Simulation summary

| Compound | Symmetry | System | Method | Remark | Result |
|---|---|---|---|---|---|
| Bi$_3$Se$_4$ | No. 166 | for T = 300 K | r2SCAN+rVV10 | metallic, and in good metals electrons carry most of the heat; the lattice part leaves out scattering by electrons, so may be too high | Wiedemann-Franz electronic thermal conductivity κ$_{el}$ at 300 K in PBEsol with spin-orbit coupling 8.2 W/mK; κ$_L$ 1.1 W/mK; κ$_{lat}$ without phonon-isotope scattering 1.1 W/mK; phonon thermal conductivity κ$_{ph}$ in grains of size 100 nm 0.98 W/mK; lattice thermal diffusivity 0.80 mm²/s; volumetric heat capacity at constant volume 1.40 MJ/(m³ K); heat-capacity-weighted anharmonic linewidth-to-frequency ratio in percent 5.8 |
| SrRuP | P4/nmm | - | r2SCAN+rVV10 | metallic, and in good metals electrons carry most of the heat | r²SCAN Wiedemann-Franz electronic thermal conductivity κ$_{el}$ at 300 K 22 W/mK; bulk modulus divided by modulus of rigidity 1.44; speed of sound (longitudinal) 4.25 km/s; sound velocity v$_T$ (shear mode) 2.55 km/s; mean sound speed 2.82 km/s; Debye characteristic temperature 291 K; κ$_{min}$ 0.62 W/mK |